DFT results

| formula | method | remark | result |
|---|---|---|---|
| monoclinic HfZrO$_{4}$ (001) [ferroelectric hafnia (100)] covered by Sb$_{2}$Te$_{2}$Se (0001) | r²SCAN+rVV10 with HSE06 band edges | - | valence band offset E$_{v}$(film) − E$_{v}$(substrate) 3.44 eV; conduction band offset E$_{c}$(film) − E$_{c}$(substrate) -2.07 eV |
| SiC$_{2}$N$_{4}$ (110) covered by InSb (110) | r²SCAN+rVV10 with HSE06 band edges | - | valence band offset E$_{v}$(film) − E$_{v}$(substrate) 2.41 eV; conduction band offset E$_{c}$(film) − E$_{c}$(substrate) -3.06 eV |
| Te (10-10) covered by cubic LaAlO$_{3}$ (110) | r²SCAN+rVV10 with HSE06 band edges | - | valence band offset E$_{v}$(film) − E$_{v}$(substrate) -2.65 eV; conduction band offset E$_{c}$(film) − E$_{c}$(substrate) 1.81 eV |
| Ba$_{4}$Sb$_{2}$O (001) covered by ferroelectric orthorhombic HfO$_{2}$ (100) | r²SCAN+rVV10 with HSE06 band edges | - | valence band offset E$_{v}$(film) − E$_{v}$(substrate) -3.93 eV; conduction band offset E$_{c}$(film) − E$_{c}$(substrate) 1.16 eV |
| hexagonal MoTe$_{2}$ (0001) covered by BaSiO$_{3}$ (001) | r²SCAN+rVV10 with HSE06 band edges | - | valence band offset E$_{v}$(film) − E$_{v}$(substrate) -1.42 eV; conduction band offset E$_{c}$(film) − E$_{c}$(substrate) 3.83 eV |
| CaO (100) covered by LaN (100) | r²SCAN+rVV10 with HSE06 band edges | - | valence band offset E$_{v}$(film) − E$_{v}$(substrate) 2.30 eV; conduction band offset E$_{c}$(film) − E$_{c}$(substrate) -2.37 eV |
| Cs$_{2}$O (10-14) covered by BaNb$_{2}$O$_{6}$ (001) | r²SCAN+rVV10 with HSE06 band edges | - | valence band offset E$_{v}$(film) − E$_{v}$(substrate) -3.12 eV; conduction band offset E$_{c}$(film) − E$_{c}$(substrate) -1.05 eV |
| Na$_{4}$OI$_{2}$ (001) covered by MgF$_{2}$ (100) | r²SCAN+rVV10 with HSE06 band edges | - | valence band offset E$_{v}$(film) − E$_{v}$(substrate) -5.33 eV; conduction band offset E$_{c}$(film) − E$_{c}$(substrate) 0.577 eV |
| Ga$_{2}$AsP (100) [zincblende (110)] covered by AlGaAs$_{2}$ (112) [zincblende (110)], coincidence cell 2 | r²SCAN+rVV10 | not checked against measurements | valence band offset E$_{v}$(film) − E$_{v}$(substrate) -0.04 eV; conduction band offset E$_{c}$(film) − E$_{c}$(substrate) -0.06 eV |
| Pnma BaI2(100) on Pm-3m LaAlO3(100) | r²SCAN+rVV10 with HSE06 band edges | - | valence band offset E$_{v}$(film) − E$_{v}$(substrate) 0.591 eV; conduction band offset E$_{c}$(film) − E$_{c}$(substrate) -0.381 eV |
| SrWO$_{4}$ (101) covered by Bi$_{2}$O$_{2}$Se (112) | r²SCAN+rVV10 with HSE06 band edges | - | valence band offset E$_{v}$(film) − E$_{v}$(substrate) 2.50 eV; conduction band offset E$_{c}$(film) − E$_{c}$(substrate) -2.50 eV |
| CsH (111) covered by PbZrO$_{3}$ (011) | r²SCAN+rVV10 with HSE06 band edges | - | valence band offset E$_{v}$(film) − E$_{v}$(substrate) -1.43 eV; conduction band offset E$_{c}$(film) − E$_{c}$(substrate) -1.12 eV |
| cubic C (100) covered by BaBr$_{2}$ (100) | r²SCAN+rVV10 with HSE06 band edges | - | valence band offset E$_{v}$(film) − E$_{v}$(substrate) -0.775 eV; conduction band offset E$_{c}$(film) − E$_{c}$(substrate) -0.888 eV |
| FeP$_{2}$ (010) covered by GaS (0001) | r²SCAN+rVV10 with HSE06 band edges | - | valence band offset E$_{v}$(film) − E$_{v}$(substrate) 0.31 eV; conduction band offset E$_{c}$(film) − E$_{c}$(substrate) 0.98 eV |
| Sr$_{3}$SiO (010) covered by trigonal SiO$_{2}$ (01-11) | r²SCAN+rVV10 with HSE06 band edges | - | valence band offset E$_{v}$(film) − E$_{v}$(substrate) -5.72 eV; conduction band offset E$_{c}$(film) − E$_{c}$(substrate) 1.46 eV |
| ZnSnSb$_{2}$ (100) covered by InGaSb$_{2}$ (001) [zincblende (100)], coincidence cell 3 | HSE06 hybrid DFT | not checked against measurements | valence band offset E$_{v}$(film) − E$_{v}$(substrate) -0.02 eV; conduction band offset E$_{c}$(film) − E$_{c}$(substrate) -0.26 eV |
| Ba$_{2}$ZnN$_{2}$ (001) covered by Ca$_{4}$P$_{2}$O (001) | r²SCAN+rVV10 with HSE06 band edges | - | valence band offset E$_{v}$(film) − E$_{v}$(substrate) -0.07 eV; conduction band offset E$_{c}$(film) − E$_{c}$(substrate) 0.78 eV |
| AlNbO$_{4}$ (001) covered by ZrS$_{2}$ (0001) | r²SCAN+rVV10 with HSE06 band edges | - | valence band offset E$_{v}$(film) − E$_{v}$(substrate) 1.44 eV; conduction band offset E$_{c}$(film) − E$_{c}$(substrate) -2.00 eV |
| AlInAs$_{2}$ (112) [zincblende (110)] covered by InGaAs$_{2}$ (100) [zincblende (110)], coincidence cell 4 | r²SCAN+rVV10 with dielectric-dependent hybrid r²SCAN band edges | not checked against measurements | valence band offset E$_{v}$(film) − E$_{v}$(substrate) 0.34 eV; conduction band offset E$_{c}$(film) − E$_{c}$(substrate) -0.67 eV |
| orthorhombic perovskite BaTiO$_{3}$ (010) covered by GaAs (110) | r²SCAN+rVV10 with HSE06 band edges | - | valence band offset E$_{v}$(film) − E$_{v}$(substrate) 3.46 eV; conduction band offset E$_{c}$(film) − E$_{c}$(substrate) 1.25 eV |
| cubic GaN (110) covered by KH (110) | r²SCAN+rVV10 with HSE06 band edges | - | valence band offset E$_{v}$(film) − E$_{v}$(substrate) -1.27 eV; conduction band offset E$_{c}$(film) − E$_{c}$(substrate) 0.236 eV |
| CaO (100) covered by B (01-12) | r²SCAN+rVV10 with HSE06 band edges | - | valence band offset E$_{v}$(film) − E$_{v}$(substrate) 3.53 eV; conduction band offset E$_{c}$(film) − E$_{c}$(substrate) 0.28 eV |
| I-42d AgInSe2(103) on I-42d AgGaTe2(103), fit 3 | r²SCAN+rVV10 | not checked against measurements | valence band offset E$_{v}$(film) − E$_{v}$(substrate) -0.45 eV; conduction band offset E$_{c}$(film) − E$_{c}$(substrate) -0.72 eV |
| GaP (111)A covered by GaAs (111)B, coincidence cell 4 | r²SCAN+rVV10 with HSE06 band edges | not checked against measurements | valence band offset E$_{v}$(film) − E$_{v}$(substrate) 0.62 eV |
| film of LiCoO2 (10-14) on InP (110) | r²SCAN+rVV10 with HSE06 band edges | - | valence band offset E$_{v}$(film) − E$_{v}$(substrate) -0.977 eV; conduction band offset E$_{c}$(film) − E$_{c}$(substrate) 1.89 eV |
| Zn$_{2}$SnO$_{4}$ (101) [spinel (111)] covered by Ba$_{2}$TiO$_{4}$ (010) | r²SCAN+rVV10 with HSE06 band edges | - | valence band offset E$_{v}$(film) − E$_{v}$(substrate) -0.29 eV; conduction band offset E$_{c}$(film) − E$_{c}$(substrate) 2.65 eV |
| MgIn$_{2}$S$_{4}$ (100) covered by SiO$_{2}$ (001) (P4$_{1}$2$_{1}$2) | r²SCAN+rVV10 with HSE06 band edges | - | valence band offset E$_{v}$(film) − E$_{v}$(substrate) -2.07 eV; conduction band offset E$_{c}$(film) − E$_{c}$(substrate) 2.76 eV |
| InGaSb$_{2}$ (112) [zincblende (110)] covered by Cu$_{2}$SiS$_{3}$ (010), coincidence cell 2 | r²SCAN+rVV10 with HSE06 band edges | - | valence band offset E$_{v}$(film) − E$_{v}$(substrate) -0.899 eV; conduction band offset E$_{c}$(film) − E$_{c}$(substrate) 1.49 eV |
| rhombohedral Al$_{2}$O$_{3}$ (01-12) covered by SrF$_{2}$ (111), coincidence cell 2 | r²SCAN+rVV10 with HSE06 band edges | - | valence band offset E$_{v}$(film) − E$_{v}$(substrate) -2.82 eV; conduction band offset E$_{c}$(film) − E$_{c}$(substrate) -1.94 eV |
| BeO (11-20) covered by RuTe$_{2}$ (100) | r²SCAN+rVV10 with HSE06 band edges | - | valence band offset E$_{v}$(film) − E$_{v}$(substrate) 2.86 eV; conduction band offset E$_{c}$(film) − E$_{c}$(substrate) -6.03 eV |
| MgGeP$_{2}$ (001) covered by CdGeAs$_{2}$ (100) | r²SCAN+rVV10 with dielectric-dependent hybrid r²SCAN band edges | not checked against measurements | valence band offset E$_{v}$(film) − E$_{v}$(substrate) 0.75 eV; conduction band offset E$_{c}$(film) − E$_{c}$(substrate) -1.06 eV |
| Ba$_{3}$V$_{2}$O$_{8}$ (01-12) covered by HgCdTe$_{2}$ (100) [zincblende (110)] | r²SCAN+rVV10 with HSE06 band edges | - | valence band offset E$_{v}$(film) − E$_{v}$(substrate) 2.60 eV; conduction band offset E$_{c}$(film) − E$_{c}$(substrate) -2.31 eV |